Computed values

Crystal & Symmetry & Functional & Result \\
\hline
cubic SnMg$_{2}$ & - & r2SCAN+rVV10 & unit cell volume (12 atoms) 306.4 Å³; volume per atom 25.53 Å³ \\
V$_{3}$PN & Cmcm & PET-MAD-S 1.6 (machine-learned potential) & volume of the conventional unit cell 219.7 Å³; number of formula units Z 4; volume per atom 10.99 Å³ \\
Sn$_{3}$Ru$_{2}$Co$_{4}$Hf$_{3}$ & I4/mmm & r2SCAN meta-GGA & unit cell volume (24 atoms) 373.9 Å³ \\
PdNiIn4 & P4/mmm & PET-OMat-S (machine-learned potential) & conventional cell volume 128.1 Å³; number of atoms in the cell 6 \\
BeP & P4$_{2}$/mnm & r2SCAN+rVV10 & volume of the conventional unit cell 114.2 Å³; number of atoms in the cell 8 \\
TiPbO$_{3}$ & Amm2 & MS2 & unit-cell volume 123.2 Å³; number of atoms in the cell 10; volume per atom 12.32 Å³ \\
Ga$_{3}$Co$_{2}$Ni & P4/mmm & r2SCAN meta-GGA & volume of the unit cell 69.98 Å³; number of formula units Z 1 \\
CaCu2P2 & I4/mmm & r2SCAN meta-GGA & conventional cell volume (10 atoms) 155.3 Å³ \\